First-principles data

| Crystal | Space group | Case | Theory | Remark | Result |
|---|---|---|---|---|---|
| Cu2GeO3 | Cc | - | r2SCAN | without LO-TO splitting | top zone-centre optical mode 785 cm⁻¹ |
| PdRhZn₂ | P4/mmm | - | r2SCAN | - | bulk modulus K 180 GPa |
| As₃Lu₃P₂SbSc₃ | Cm | - | r2SCAN | - | mean density of states in a window of roughly ±0.4 eV centred on E_F 0.119 states/eV per atom |
| AgZn2WO6 | P1 | - | r2SCAN | - | phonon free energy at 50 K 61 meV/atom; phonon free energy at 100 K 59 meV/atom; phonon free energy at 200 K 47 meV/atom; phonon free energy at 298 K 27 meV/atom; phonon free energy at 600 K -71 meV/atom; phonon free energy at 1000 K -257 meV/atom |
| AlCo₃Mo₂ | P4/mmm | - | HSE06 | - | bulk modulus K 262 GPa |
| BiLiO₄Pd₂ | P4/nmm | - | phonons at Γ and the response to a field (r²SCAN) | - | low-frequency dielectric constant used as input to AMSET 14.7; effective polar optical phonon energy 30 meV |
| MgGaRhO4 | P4122 | - | r2SCAN | - | energy separation between the two highest valence bands 0.06 eV |
| AgMgPt2O6 | Cmmm | at 600 K | r2SCAN | - | κ_L,a 6.8 W/mK; phonon thermal conductivity along b 4.6 W/mK; κ_ph ∥ c 12 W/mK |